Compound & Space group & Functional & Result \\
\hline
Fe$_4$RuIr$_5$ & P4/mmm & r2SCAN meta-GGA & total DOS at the Fermi energy calculated with SOC 0.63 per eV per atom; E$_{coh}$ (SOC) 5.79 eV per atom \\
C$_{12}$H$_9$Ag$_3$As$_2$N$_2$O$_{12}$ & P$\bar{1}$ & r2SCAN+rVV10 shifted to the HSE06 gap & long-wavelength index of refraction 1.89; high-frequency dielectric constant ε$_∞$ 3.59; optical constant n at 589 nm 1.99; long-wavelength Δn 0.343; birefringence at 589 nm 0.435; lowest photon energy with direct absorption coefficient α$_{dir}$ ≥ 1 μm⁻¹ 2.38 eV \\